Calculated properties

When C16H13Cl5CoN4 (space group P-1) is calculated with r2SCAN+rVV10, the convex hull distance ΔE_hull is 212 meV atom⁻¹, the cohesion energy is 4.94 eV per atom and the theoretical density is 1.86 g/cm3.